At the r2SCAN level, In$_{6}$CuRh$_{5}$ (P2/m) shows a Bader partial charge averaged over Rh sites of -0.72 e, a Bader partial charge averaged over Cu sites of -0.11 e and a Bader partial charge averaged over In sites of 0.62 e. According to r2SCAN+rVV10, Cs$_{5}$AsS$_{4}$Br$_{2}$ (Amm2) has a Bader partial charge averaged over Cs sites of 0.82 e, a Bader partial charge averaged over As sites of 1.24 e, a Bader partial charge averaged over S sites of -0.92 e and a Bader partial charge averaged over Br sites of -0.83 e. At the r2SCAN level, Ir$_{5}$Cr$_{3}$ (I4/mmm) shows a Bader partial charge averaged over Cr sites of 1.00 e and a Bader partial charge averaged over Ir sites of -0.60 e. According to r2SCAN+rVV10, SnCuLa$_{2}$Se$_{5}$ (Cmc2$_{1}$) has a Bader partial charge averaged over La sites of 1.81 e, a Bader partial charge averaged over Cu sites of 0.37 e, a Bader partial charge averaged over Sn sites of 1.08 e and a Bader partial charge averaged over Se sites of -1.01 e. According to r2SCAN+rVV10, Sn$_{7}$F$_{16}$ (C2/c) has a Bader partial charge averaged over Sn sites of 1.80 e and a Bader partial charge averaged over F sites of -0.79 e. At the r2SCAN level, SrInAlGe2 (P3m1) shows a Bader partial charge averaged over Sr sites of 1.40 e, a Bader partial charge averaged over In sites of 0.38 e, a Bader partial charge averaged over Al sites of 1.49 e and a Bader partial charge averaged over Ge sites of -1.63 e. According to r2SCAN, In$_{6}$NbTi$_{5}$ (Immm) has a Bader partial charge averaged over Ti sites of 0.89 e, a Bader partial charge averaged over Nb sites of 0.19 e and a Bader partial charge averaged over In sites of -0.77 e. According to r2SCAN+rVV10, BiDyNa$_{2}$Se$_{4}$ (P2/m) has a Bader partial charge averaged over Na sites of 0.86 e, a Bader partial charge averaged over Dy sites of 1.89 e, a Bader partial charge averaged over Bi sites of 1.21 e and a Bader partial charge averaged over Se sites of -1.20 e. According to r2SCAN, ZrY$_{2}$Se$_{5}$ (Pnma) has a Bader partial charge averaged over Y sites of 1.97 e, a Bader partial charge averaged over Zr sites of 2.03 e and a Bader partial charge averaged over Se sites of -1.19 e. According to r2SCAN, Cu$_{6}$GeWSe$_{8}$ (P6$_{3}$mc) has a Bader partial charge averaged over Cu sites of 0.42 e, a Bader partial charge averaged over Ge sites of 0.98 e, a Bader partial charge averaged over W sites of 1.26 e and a Bader partial charge averaged over Se sites of -0.59 e. At the r2SCAN level, SnInZn$_{2}$Ba (P4/nmm) shows a Bader partial charge averaged over Ba sites of 1.24 e, a Bader partial charge averaged over Zn sites of -0.17 e, a Bader partial charge averaged over In sites of -0.21 e and a Bader partial charge averaged over Sn sites of -0.68 e. At the r2SCAN+rVV10 level, ReF$_{7}$ (P$\bar{1}$) shows a Bader partial charge averaged over Re sites of 3.54 e and a Bader partial charge averaged over F sites of -0.51 e. According to r2SCAN, cubic ZrBaO$_{3}$ has a Bader partial charge averaged over Ba sites of 1.58 e, a Bader partial charge averaged over Zr sites of 2.64 e and a Bader partial charge averaged over O sites of -1.41 e. At the r2SCAN level, BeP$_{2}$ (P4$_{1}$2$_{1}$2) shows a Bader partial charge averaged over Be sites of 1.59 e and a Bader partial charge averaged over P sites of -0.80 e. At the r2SCAN level, Y6As2PSe3 (C2/m) shows a Bader partial charge averaged over Y sites of 1.78 e, a Bader partial charge averaged over As sites of -1.97 e, a Bader partial charge averaged over P sites of -2.11 e and a Bader partial charge averaged over Se sites of -1.53 e. According to r2SCAN, PtCaF$_{5}$ (C2/c) has a Bader partial charge averaged over Ca sites of 1.72 e, a Bader partial charge averaged over Pt sites of 1.68 e and a Bader partial charge averaged over F sites of -0.68 e. At the r2SCAN level, Pd$_{2}$ScSr (P4/mmm) shows a Bader partial charge averaged over Sr sites of 1.25 e, a Bader partial charge averaged over Sc sites of 1.61 e and a Bader partial charge averaged over Pd sites of -1.43 e. According to r2SCAN, Sr3WN3 (P63/m) has a Bader partial charge averaged over Sr sites of 1.39 e, a Bader partial charge averaged over W sites of 1.27 e and a Bader partial charge averaged over N sites of -1.71 e. At the r2SCAN+rVV10 level, Mo$_{2}$CeO$_{8}$ (P$\bar{3}$m1) shows a Bader partial charge averaged over Ce sites of 2.55 e, a Bader partial charge averaged over Mo sites of 2.74 e and a Bader partial charge averaged over O sites of -1.00 e. At the r2SCAN+rVV10 level, NpRb$_{3}$Se$_{4}$ (P2/c) shows a Bader partial charge averaged over Rb sites of 0.79 e, a Bader partial charge averaged over Np sites of 1.88 e and a Bader partial charge averaged over Se sites of -1.06 e. At the r2SCAN level, Cu$_{2}$RuSc$_{2}$ (I4/mmm) shows a Bader partial charge averaged over Sc sites of 1.50 e, a Bader partial charge averaged over Ru sites of -1.75 e and a Bader partial charge averaged over Cu sites of -0.63 e. According to r2SCAN+U, VNiFrF$_{6}$ (Imma) has a Bader partial charge averaged over Fr sites of 0.96 e, a Bader partial charge averaged over Ni sites of 1.52 e, a Bader partial charge averaged over V sites of 2.13 e and a Bader partial charge averaged over F sites of -0.77 e. According to r2SCAN+rVV10, Fr2BrCl7 (I4/mmm) has a Bader partial charge averaged over Fr sites of 0.90 e, a Bader partial charge averaged over Br sites of 0.67 e and a Bader partial charge averaged over Cl sites of -0.35 e. According to r2SCAN, TiZr$_{4}$Pb$_{5}$O$_{15}$ (Cm) has a Bader partial charge averaged over Pb sites of 1.38 e, a Bader partial charge averaged over Zr sites of 2.66 e, a Bader partial charge averaged over Ti sites of 2.29 e and a Bader partial charge averaged over O sites of -1.32 e.